First-principles data

- Hf31C16N16 (space group R3m), wavelength: 633, thickness: 10: DFT-r2SCAN lowest of the three principal plasma energies 4.88 eV, principal plasma energy ratio ħω_p,mid/ħω_p,max 1, energy width ΔE of the transparent range above the lowest plasmon resonance 0.00 eV, reflectivity at 633 nm 22 %, −ε1/ε2 at 633 nm 0.00, color coordinate L* 57